Computed values

We ran r2SCAN on Ti₄Ni₁₅Sb in P4/mmm and found that its average Bader volume per Ti atom is 8.8 Å^3, its average Bader volume per Ni atom is 12.1 Å^3 and its average Bader volume per Sb atom is 16.1 Å^3.

When Cu₃Co₃Te₂O₁₆ in P1 is calculated with r2SCAN+U, the average Bader volume per Cu atom is 7.4 Å^3, the average Bader volume per Co atom is 7.1 Å^3, the average Bader volume per Te atom is 8.9 Å^3 and the average Bader volume per O atom is 12.0 Å^3.

When KTb(SeO₄)₂ in P-3 is calculated with r2SCAN, the average Bader volume per K atom is 20.7 Å^3, the average Bader volume per Tb atom is 14.3 Å^3, the average Bader volume per Se atom is 8.5 Å^3 and the average Bader volume per O atom is 18.4 Å^3.

We ran r2SCAN on Ag₆AlF₁₂ in R-3 and found that its average Bader volume per Ag atom is 17.0 Å^3, its average Bader volume per Al atom is 3.0 Å^3 and its average Bader volume per F atom is 13.2 Å^3.

When TlCuPaSe₄ in P2₁/m is calculated with r2SCAN+rVV10, the average Bader volume per Tl atom is 29.5 Å^3, the average Bader volume per Cu atom is 13.2 Å^3, the average Bader volume per Pa atom is 19.5 Å^3 and the average Bader volume per Se atom is 27.7 Å^3.

When ordered RhSn₀.₇₅Ge₀.₂₅ in Pm is calculated with r2SCAN, the average Bader volume per Rh atom is 18.6 Å^3, the average Bader volume per Sn atom is 17.9 Å^3 and the average Bader volume per Ge atom is 15.2 Å^3.

When C₁₃H₂₁NO₂S₂ in P2₁ is calculated with r2SCAN+rVV10, the average Bader volume per C atom is 9.0 Å^3, the average Bader volume per H atom is 6.3 Å^3, the average Bader volume per O atom is 16.6 Å^3, the average Bader volume per N atom is 12.7 Å^3 and the average Bader volume per S atom is 20.8 Å^3.

When CrFeB in Fmmm is calculated with r2SCAN, the average Bader volume per Cr atom is 9.4 Å^3, the average Bader volume per Fe atom is 10.0 Å^3 and the average Bader volume per B atom is 8.3 Å^3.

When NbNiB in Cmcm is calculated with r2SCAN, the average Bader volume per Nb atom is 11.9 Å^3, the average Bader volume per Ni atom is 12.5 Å^3 and the average Bader volume per B atom is 8.8 Å^3.

We ran r2SCAN on Sc₃Zn₃Al₂ in Cmcm and found that its average Bader volume per Sc atom is 12.8 Å^3, its average Bader volume per Zn atom is 25.2 Å^3 and its average Bader volume per Al atom is 16.3 Å^3.

When CoGaIO6 in P-31c is calculated with r2SCAN, the average Bader volume per Co atom is 9.5 Å^3, the average Bader volume per Ga atom is 6.9 Å^3, the average Bader volume per I atom is 8.5 Å^3 and the average Bader volume per O atom is 12.1 Å^3.

We ran r2SCAN on La2Rh4Ge3Sb in P-4m2 and found that its average Bader volume per La atom is 21.1 Å^3, its average Bader volume per Rh atom is 20.2 Å^3, its average Bader volume per Ge atom is 16.9 Å^3 and its average Bader volume per Sb atom is 20.1 Å^3.

When V₅Sn in Cmmm is calculated with r2SCAN, the average Bader volume per V atom is 13.3 Å^3 and the average Bader volume per Sn atom is 21.4 Å^3.

We ran r2SCAN+rVV10 on C8H8BrNO4S in P-1 and found that its average Bader volume per C atom is 9.5 Å^3, its average Bader volume per H atom is 4.9 Å^3, its average Bader volume per O atom is 16.8 Å^3, its average Bader volume per N atom is 12.1 Å^3, its average Bader volume per S atom is 5.4 Å^3 and its average Bader volume per Br atom is 36.6 Å^3.

We ran r2SCAN on SrLa2SnO6 in R3 and found that its average Bader volume per Sr atom is 16.1 Å^3, its average Bader volume per La atom is 19.8 Å^3, its average Bader volume per Sn atom is 10.3 Å^3 and its average Bader volume per O atom is 15.2 Å^3.

When GdBi₃Cr₄O₁₂ in Pm is calculated with r2SCAN+U, the average Bader volume per Gd atom is 13.9 Å^3, the average Bader volume per Bi atom is 16.1 Å^3, the average Bader volume per Cr atom is 7.5 Å^3 and the average Bader volume per O atom is 11.5 Å^3.

When RuAgAs in P4/nmm is calculated with r2SCAN, the average Bader volume per Ru atom is 15.4 Å^3, the average Bader volume per Ag atom is 18.5 Å^3 and the average Bader volume per As atom is 16.9 Å^3.

We ran r2SCAN on Ti4WAu3 in P4/mmm and found that its average Bader volume per Ti atom is 10.6 Å^3, its average Bader volume per W atom is 21.4 Å^3 and its average Bader volume per Au atom is 23.7 Å^3.

When TcAlGe in I4mm is calculated with r2SCAN, the average Bader volume per Tc atom is 20.5 Å^3, the average Bader volume per Al atom is 5.9 Å^3 and the average Bader volume per Ge atom is 15.9 Å^3.

When Mg₂Pt₃Si₅ in Cmc2₁ is calculated with r2SCAN, the average Bader volume per Mg atom is 5.6 Å^3, the average Bader volume per Pt atom is 25.2 Å^3 and the average Bader volume per Si atom is 14.0 Å^3.

When CuAu2Zn in I-4m2 is calculated with r2SCAN, the average Bader volume per Cu atom is 11.7 Å^3, the average Bader volume per Au atom is 18.8 Å^3 and the average Bader volume per Zn atom is 11.4 Å^3.

We ran r2SCAN on ordered PtGa₀.₅Al₁.₅ in Pmc2₁ and found that its average Bader volume per Pt atom is 30.1 Å^3, its average Bader volume per Ga atom is 14.1 Å^3 and its average Bader volume per Al atom is 6.3 Å^3.

When NbRh in Pmma is calculated with r2SCAN, the average Bader volume per Nb atom is 13.6 Å^3 and the average Bader volume per Rh atom is 17.9 Å^3.

We ran r2SCAN+rVV10 on C₉H₁₅F₆N₃O₃PRe in P2₁ and found that its average Bader volume per N atom is 9.9 Å^3, its average Bader volume per H atom is 5.5 Å^3, its average Bader volume per Re atom is 13.8 Å^3, its average Bader volume per C atom is 8.8 Å^3, its average Bader volume per P atom is 2.1 Å^3 and its average Bader volume per O atom is 19.9 Å^3.